Computed values

We ran r2SCAN+rVV10 on monoclinic SnCa$_5$Se$_6$ (C2/m) (600 K) and found that its frequency below which heat is carried in 100 nm grains (50%) is 56 cm-1 and its frequency below which heat is carried in 100 nm grains (90%) is 138 cm-1.